r²SCAN run on Cs4MgCdPb2 (space group C2/m) finished: theoretical bandgap = 0.5 eV
DD-r2SCANH with spin-orbit coupling run on TlCu12In6Al5S24 (space group C2) finished: theoretical bandgap = 1.7 eV
sX-LDA run on GeTiSe3 (space group R-3) (remark: doubtful: a missing or small moment may come from starting with too little spin, or none) finished: theoretical bandgap = 0.0 eV
HSE run on CaGe4O9 (space group C2, #5) finished: theoretical bandgap = 5.2 eV
r²SCAN run on Ca2PdAu3Zn4 (space group P-4m2, #115) finished: theoretical bandgap = 0.0 eV
r²SCAN run on Ag2Al2GeO6 (space group C2/m, #12) finished: theoretical bandgap = 1.6 eV
HSE run on Li3Y2ScSe6 (space group C2/m, #12) finished: theoretical bandgap = 2.3 eV
HSE run on LaSc0.75Pd0.25O3 (space group Pnma, #62), random alloy finished: theoretical bandgap = 1.7 eV
r²SCAN run on Rh5CuAl4 (space group P4/mmm, #123) finished: theoretical bandgap = 0.0 eV
HSE run on RbAcCoO4 (space group P2_1/m, #11) finished: theoretical bandgap = 3.1 eV
r2SCAN+rVV10 run on C12H10N2O5Pb (space group Cc, #9) finished: theoretical bandgap = 3.2 eV
HSE run on CaHfO3 (space group P4/mbm) finished: theoretical bandgap = 5.3 eV